Calculated properties

r2SCAN+U+rVV10 run on Cs₃HgMn₂Br₉ (R3m) finished: Cs 5p PDOS per atom integrated over occupied states = 6.0, band center ε_5p − E_VBM of occupied Cs states = -7.14 eV, Hg 5d PDOS per atom integrated over occupied states = 10, band center ε_5d − E_VBM of occupied Hg states = -6.06 eV, Mn 3d PDOS per atom integrated over occupied states = 5.2, band center ε_3d − E_VBM of occupied Mn states = -3.29 eV
r2SCAN+rVV10 run on C₁₁H₁₇Br₂InN₄OS (P1̄) finished: N 2p PDOS per atom integrated over occupied states = 3.3, band center ε_2p − E_VBM of occupied N states = -4.90 eV, H 1s PDOS per atom integrated over occupied states = 0.6, band center ε_1s − E_VBM of occupied H states = -5.72 eV, In 5s PDOS per atom integrated over occupied states = 0.8, band center ε_5s − E_VBM of occupied In states = -6.32 eV
DFT-r2SCAN run on Hf₂GaN (R3m) finished: N 2p PDOS per atom integrated over occupied states = 4.0, N 2p-band center vs. E_F (occupied states) = -5.76 eV
DFT-r2SCAN run on ScFeGa (Amm2) finished: Sc 3d PDOS per atom integrated over occupied states = 1.9, Sc 3d-band center vs. E_F (occupied states) = -1.67 eV, Fe 3d PDOS per atom integrated over occupied states = 6.8, Fe 3d-band center vs. E_F (occupied states) = -2.30 eV, Ga 4s PDOS per atom integrated over occupied states = 1.1, Ga 4s-band center vs. E_F (occupied states) = -6.93 eV
DFT-r2SCAN run on nickel hexacyanoplatinate (Fm3̄m) finished: N 2p PDOS per atom integrated over occupied states = 3.6, band center ε_2p − E_VBM of occupied N states = -3.18 eV
DFT-r2SCAN run on Ba₆Au₅Ge (Cmmm) finished: Ge 4p PDOS per atom integrated over occupied states = 4.1, Ge 4p-band center vs. E_F (occupied states) = -1.02 eV
DFT-r2SCAN run on KZn(BH₄)Cl₂ (P2₁/m) finished: K 3p PDOS per atom integrated over occupied states = 6.0, band center ε_3p − E_VBM of occupied K states = -11.34 eV, Zn 3d PDOS per atom integrated over occupied states = 10, band center ε_3d − E_VBM of occupied Zn states = -4.83 eV, B 2p PDOS per atom integrated over occupied states = 2.9, band center ε_2p − E_VBM of occupied B states = -1.41 eV
DFT-r2SCAN run on Ca₃Sc₂(SeO₃)₆ (R3̄c) finished: Sc 3d PDOS per atom integrated over occupied states = 1.1, band center ε_3d − E_VBM of occupied Sc states = -3.36 eV, Se 4p PDOS per atom integrated over occupied states = 2.1, band center ε_4p − E_VBM of occupied Se states = -4.83 eV, O 2p PDOS per atom integrated over occupied states = 5.0, band center ε_2p − E_VBM of occupied O states = -2.64 eV
DFT-r2SCAN run on Ag₂Au₂Zn (Cmc2₁) finished: Ag 4d PDOS per atom integrated over occupied states = 9.9, Ag 4d-band center vs. E_F (occupied states) = -4.79 eV, Au 5d PDOS per atom integrated over occupied states = 9.8, Au 5d-band center vs. E_F (occupied states) = -4.57 eV, Zn 3d PDOS per atom integrated over occupied states = 10, Zn 3d-band center vs. E_F (occupied states) = -7.68 eV
DFT-r2SCAN run on VMnRuAl (F4̄3m) finished: Al 3p PDOS per atom integrated over occupied states = 2.4, Al 3p-band center vs. E_F (occupied states) = -3.72 eV
r2SCAN+rVV10 run on C₆H₆N₂O₅ (P1̄) finished: C 2p PDOS per atom integrated over occupied states = 2.4, band center ε_2p − E_VBM of occupied C states = -5.39 eV, H 1s PDOS per atom integrated over occupied states = 0.5, band center ε_1s − E_VBM of occupied H states = -6.67 eV, O 2p PDOS per atom integrated over occupied states = 4.7, band center ε_2p − E_VBM of occupied O states = -3.74 eV
DFT-r2SCAN run on LiLaSn₂ (Cmcm) finished: La 5d PDOS per atom integrated over occupied states = 2.2, La 5d-band center vs. E_F (occupied states) = -2.14 eV, La 4f PDOS per atom integrated over occupied states = 0.1, La 4f-band center vs. E_F (occupied states) = -1.42 eV, Sn 5s PDOS per atom integrated over occupied states = 1.4, Sn 5s-band center vs. E_F (occupied states) = -7.63 eV
DFT-r2SCAN run on Y₄IrSe₃ (Cmmm) finished: Y 4d PDOS per atom integrated over occupied states = 2.0, Y 4d-band center vs. E_F (occupied states) = -3.15 eV, Ir 5d PDOS per atom integrated over occupied states = 8.1, Ir 5d-band center vs. E_F (occupied states) = -2.62 eV, Se 4p PDOS per atom integrated over occupied states = 4.7, Se 4p-band center vs. E_F (occupied states) = -4.48 eV
DFT-r2SCAN run on La₈CO₄N₃ (R3̄m) finished: La 5d PDOS per atom integrated over occupied states = 1.5, La 5d-band center vs. E_F (occupied states) = -2.84 eV, La 4f PDOS per atom integrated over occupied states = 0.2, La 4f-band center vs. E_F (occupied states) = -2.74 eV, C 2p PDOS per atom integrated over occupied states = 3.1, C 2p-band center vs. E_F (occupied states) = -1.45 eV
DFT-r2SCAN run on LaZn5 (Cmmm) finished: La 5d PDOS per atom integrated over occupied states = 3.2, La 5d-band center vs. E_F (occupied states) = -2.29 eV, La 4f PDOS per atom integrated over occupied states = 0.2, La 4f-band center vs. E_F (occupied states) = -1.30 eV, Zn 3d PDOS per atom integrated over occupied states = 10, Zn 3d-band center vs. E_F (occupied states) = -7.64 eV
DFT-r2SCAN run on LaRh2Al3 (Cmcm) finished: La 5d PDOS per atom integrated over occupied states = 2.1, La 5d-band center vs. E_F (occupied states) = -2.13 eV, La 4f PDOS per atom integrated over occupied states = 0.2, La 4f-band center vs. E_F (occupied states) = -1.63 eV, Rh 4d PDOS per atom integrated over occupied states = 8.5, Rh 4d-band center vs. E_F (occupied states) = -2.81 eV
DFT-r2SCAN run on Ca₂C₃ (Fdd2) finished: C 2p PDOS per atom integrated over occupied states = 3.6, band center ε_2p − E_VBM of occupied C states = -3.76 eV
DFT-r2SCAN run on Ta₄W₃ (Cm) finished: Ta 5d PDOS per atom integrated over occupied states = 4.0, Ta 5d-band center vs. E_F (occupied states) = -2.02 eV, W 5d PDOS per atom integrated over occupied states = 5.0, W 5d-band center vs. E_F (occupied states) = -2.21 eV
DFT-r2SCAN run on La₃Ni₇Rh₂ (R3̄m) finished: Rh 4d PDOS per atom integrated over occupied states = 8.3, Rh 4d-band center vs. E_F (occupied states) = -2.60 eV
DFT-r2SCAN run on Y2Rh3PtSi4 (P-4m2) finished: Si 3p PDOS per atom integrated over occupied states = 2.8, Si 3p-band center vs. E_F (occupied states) = -3.92 eV
DFT-r2SCAN run on HfZr₃Ge₂C₂ (P3m1) finished: C 2p PDOS per atom integrated over occupied states = 3.3, C 2p-band center vs. E_F (occupied states) = -3.42 eV
DFT-r2SCAN run on LaYSeS (R3m) finished: S 3p PDOS per atom integrated over occupied states = 4.5, S 3p-band center vs. E_F (occupied states) = -5.23 eV
DFT-r2SCAN run on Ag₅Au₃ (I4̄m2) finished: Ag 4d PDOS per atom integrated over occupied states = 9.9, Ag 4d-band center vs. E_F (occupied states) = -4.68 eV, Au 5d PDOS per atom integrated over occupied states = 9.8, Au 5d-band center vs. E_F (occupied states) = -4.30 eV
DFT-r2SCAN run on CuIn2 (Fm-3m) finished: Cu 3d PDOS per atom integrated over occupied states = 9.7, Cu 3d-band center vs. E_F (occupied states) = -3.56 eV, In 5s PDOS per atom integrated over occupied states = 1.2, In 5s-band center vs. E_F (occupied states) = -5.64 eV, In 5p PDOS per atom integrated over occupied states = 2.1, In 5p-band center vs. E_F (occupied states) = -3.41 eV
DFT-r2SCAN run on HfCo₅B₂ (Immm) finished: Hf 5d PDOS per atom integrated over occupied states = 3.0, Hf 5d-band center vs. E_F (occupied states) = -3.18 eV, Co 3d PDOS per atom integrated over occupied states = 7.8, Co 3d-band center vs. E_F (occupied states) = -2.77 eV, B 2p PDOS per atom integrated over occupied states = 2.8, B 2p-band center vs. E_F (occupied states) = -4.46 eV
r2SCAN+rVV10 run on La6RhSb2 (P-62m) finished: La 5d PDOS per atom integrated over occupied states = 2.2, La 5d-band center vs. E_F (occupied states) = -1.62 eV, La 4f PDOS per atom integrated over occupied states = 0.1, La 4f-band center vs. E_F (occupied states) = -1.42 eV, Rh 4d PDOS per atom integrated over occupied states = 8.3, Rh 4d-band center vs. E_F (occupied states) = -2.54 eV
DFT-r2SCAN run on Pt₅Ag₃ (C2/m) finished: Pt 5d PDOS per atom integrated over occupied states = 9.0, Pt 5d-band center vs. E_F (occupied states) = -2.92 eV, Ag 4d PDOS per atom integrated over occupied states = 9.8, Ag 4d-band center vs. E_F (occupied states) = -4.39 eV
r2SCAN+rVV10 run on Rb₃Ce₂ZrS₆ (C2/m) finished: Rb 4p PDOS per atom integrated over occupied states = 6.0, Rb 4p-band center vs. E_F (occupied states) = -12.65 eV, Ce 5d PDOS per atom integrated over occupied states = 1.8, Ce 4f PDOS per atom integrated over occupied states = 1.2, Ce 4f-band center vs. E_F (occupied states) = -0.80 eV, Zr 4d PDOS per atom integrated over occupied states = 2.6
DFT-r2SCAN run on La₂Ni₄CuSb₃ (P4̄m2) finished: La 5d PDOS per atom integrated over occupied states = 2.3, La 5d-band center vs. E_F (occupied states) = -2.60 eV, La 4f PDOS per atom integrated over occupied states = 0.2, La 4f-band center vs. E_F (occupied states) = -1.83 eV, Ni 3d PDOS per atom integrated over occupied states = 9.0, Ni 3d-band center vs. E_F (occupied states) = -1.74 eV
r2SCAN+rVV10 run on C₁₂H₄F₄I₂N₂ (P1̄) finished: C 2p PDOS per atom integrated over occupied states = 2.5, band center ε_2p − E_VBM of occupied C states = -5.45 eV, H 1s PDOS per atom integrated over occupied states = 0.7, band center ε_1s − E_VBM of occupied H states = -6.35 eV, N 2p PDOS per atom integrated over occupied states = 3.5, band center ε_2p − E_VBM of occupied N states = -3.92 eV
DFT-r2SCAN run on Eu2Rh5B4 (Fmmm) finished: B 2p PDOS per atom integrated over occupied states = 2.3, B 2p-band center vs. E_F (occupied states) = -3.90 eV
DFT-r2SCAN run on K₃Cd₄F₁₂ (Im3̄) finished: K 3p PDOS per atom integrated over occupied states = 6.0, K 3p-band center vs. E_F (occupied states) = -10.29 eV, Cd 4d PDOS per atom integrated over occupied states = 9.9, Cd 4d-band center vs. E_F (occupied states) = -5.27 eV, F 2p PDOS per atom integrated over occupied states = 5.8, F 2p-band center vs. E_F (occupied states) = -1.86 eV